Computed values

[r²SCAN+rVV10] B5AsN4 (#1): formation energy from the elements = -1.08 eV per atom
[HSE] CuGaGeSiAsP3 (P1): formation energy from the elements = -0.27 eV per atom